1. zincblende magnesium selenide: r2SCAN directionally averaged lattice thermal conductivity κ$_{L}$ at 300 K 27.61 W m-1 K-1, mean κ$_{lat}$ of the monoisotopic crystal at T = 300 K 30.59 W m-1 K-1
2. Ca3MgSe4 (space group P-43m): r2SCAN directionally averaged lattice thermal conductivity κ$_{L}$ at 300 K 4.614 W m-1 K-1, mean κ$_{lat}$ of the monoisotopic crystal at T = 300 K 4.712 W m-1 K-1
3. Al$_{2}$BP$_{3}$ (space group P3m1), under uniaxial strain of +2% in the [0001] direction: PET-OMat-S (machine-learned potential) directionally averaged lattice thermal conductivity κ$_{L}$ at 300 K 30.57 W m-1 K-1, basal-plane (⊥ c) lattice thermal conductivity at T = 300 K 29.39 W m-1 K-1, c-axis component of the lattice thermal conductivity tensor at 300 K 32.93 W m-1 K-1, mean κ$_{lat}$ of the monoisotopic crystal at T = 300 K 30.67 W m-1 K-1
4. Ga2S2Te (space group I41md): r2SCAN directionally averaged lattice thermal conductivity κ$_{L}$ at 300 K 4.538 W m-1 K-1, basal-plane (⊥ c) lattice thermal conductivity at T = 300 K 4.499 W m-1 K-1, mean κ$_{lat}$ of the monoisotopic crystal at T = 300 K 4.618 W m-1 K-1
5. MgCN2 (space group R-3m), +1% biaxial strain in the (11-20) plane: PET-MAD-S 1.6 (machine-learned potential) directionally averaged lattice thermal conductivity κ$_{L}$ at 300 K 20.96 W m-1 K-1, basal-plane (⊥ c) lattice thermal conductivity at T = 300 K 19.56 W m-1 K-1, c-axis component of the lattice thermal conductivity tensor at 300 K 23.75 W m-1 K-1, mean κ$_{lat}$ of the monoisotopic crystal at T = 300 K 21.70 W m-1 K-1
6. ZnCdO$_{2}$ (space group C222): PBEsol (remark: doubtful: two programs disagree under PBEsol) directionally averaged lattice thermal conductivity κ$_{L}$ at 300 K 9.568 W m-1 K-1, mean κ$_{lat}$ of the monoisotopic crystal at T = 300 K 9.911 W m-1 K-1
7. Te2Se (space group R3m), -2.4% biaxial strain in the (0001) plane: PET-OMAD-S+D3(BJ) (machine-learned potential) directionally averaged lattice thermal conductivity κ$_{L}$ at 300 K 1.917 W m-1 K-1, basal-plane (⊥ c) lattice thermal conductivity at T = 300 K 2.051 W m-1 K-1, c-axis component of the lattice thermal conductivity tensor at 300 K 1.648 W m-1 K-1, mean κ$_{lat}$ of the monoisotopic crystal at T = 300 K 1.936 W m-1 K-1
8. strontium scandate (space group Cmcm): PET-OMAD-S+D3(BJ) (machine-learned potential) directionally averaged lattice thermal conductivity κ$_{L}$ at 300 K 9.600 W m-1 K-1, mean κ$_{lat}$ of the monoisotopic crystal at T = 300 K 9.628 W m-1 K-1
9. TiHfSi$_{2}$O$_{8}$ (space group I$\bar{4}$m2): r2SCAN directionally averaged lattice thermal conductivity κ$_{L}$ at 300 K 10.66 W m-1 K-1, basal-plane (⊥ c) lattice thermal conductivity at T = 300 K 11.02 W m-1 K-1, c-axis component of the lattice thermal conductivity tensor at 300 K 9.937 W m-1 K-1, mean κ$_{lat}$ of the monoisotopic crystal at T = 300 K 10.72 W m-1 K-1